Simulation summary

formula  space group  theory  remark  result
tetragonal YNiRh2B  P4/mmm, No. 123  r²SCAN  -  conventional cell volume (5 atoms) 69.40 Å³
trigonal SnNbS2Se2  P3m1, No. 156  optB88-vdW  -  unit cell volume 141.8 Å³; number of formula units Z 1
monoclinic KLa2TaO6  P2_1/c, No. 14  MACE-MPA-0 (machine-learned potential)  doubtful  conventional cell volume (Z = 2) 331.9 Å³
rock-salt germanium(II) selenide  -  PET-MAD-S 1.6 (machine-learned potential)  -  unit-cell volume (Z = 4) 179.2 Å³
monoclinic HPbOI  C2/m, No. 12  optB86b-vdW  -  cell volume V 342.0 Å³; number of formula units Z 4
rhombohedral Mg2SnSiO6  R3, No. 146  PBE  -  cell volume (hexagonal axes) 308.7 Å³; number of atoms in the cell 30
orthorhombic ordered Sn0.5Ge0.5  Amm2, No. 38  GFN1-xTB (tight binding)  -  volume of the unit cell 323.2 Å³; number of atoms in the cell 16; volume per atom 20.20 Å³
monoclinic SnGeO4  P2_1/c, No. 14  rigid-ion Morse (force field)  -  cell volume 127.4 Å³; number of formula units Z 2